Computed values

compound, space group, method, fractional change in magnetic moment per fractional change in volume, incompressibility K [GPa]
MnRhAl2, P4/mmm, r2SCAN, 2.03, 127
F3 N2 O1 Sr6, C2/m, r2SCAN, -0.05, 55.0